DFT results

- In2TeSe in R3m: LDA unit cell volume (hexagonal axes) 362.5 Å³, number of formula units Z 3
- wurtzite GaP in P63mc: PBE unit cell volume 83.53 Å³, number of atoms in the cell 4
- LaPd5Ge2 in C2/m, #12: PET-MAD-S 1.6 (machine-learned potential) unit cell volume 283.9 Å³, number of formula units Z 2
- Nb(BF4)F4 in Cmcm, #63: r2SCAN unit cell volume (Z = 4) 555.2 Å³
- Ba2HfSnO6 in I4/mmm, #139: HSE06 unit cell volume 570.4 Å³, number of atoms in the cell 40, volume per atom 14.26 Å³
- Sc4RhCu2Ga in R-3m, #166: r2SCAN unit cell volume (hexagonal axes, 24 atoms) 415.5 Å³, volume per atom 17.31 Å³
- Lu5Tc2O12 in C2/m, #12: r2SCAN unit cell volume 472.0 Å³, number of atoms in the cell 38
- In4AsSb3 in P-4m2, #115: PET-OMAD-S (machine-learned potential) unit cell volume 263.5 Å³, number of formula units Z 1, volume per atom 32.94 Å³
- HgInSb in C2/m, #12: PBEsol unit cell volume (12 atoms) 309.7 Å³
- germanium-II: GFN1-xTB (tight binding) unit cell volume 76.86 Å³, number of atoms in the cell 4
- CsHf6Zr3N12 in C2/m, #12: r2SCAN unit cell volume 708.0 Å³, number of atoms in the cell 44
- boron phosphide in P-6m2, #187: GFN1-xTB (tight binding) unit cell volume 63.60 Å³, number of formula units Z 2, volume per atom 15.90 Å³
- In4GaAs5 in I-4, #82: rev-vdW-DF2 unit cell volume (20 atoms) 567.4 Å³
- BaInO3 in Pm-3m, #221: TPSS unit cell volume (5 atoms) 76.44 Å³
- Mg2CdZnO4 in P3m1, #156: PBE unit cell volume 107.0 Å³, number of formula units Z 1
- HgP2 in I4122, #98: PET-OMAD-S (machine-learned potential) unit cell volume 263.0 Å³, number of formula units Z 4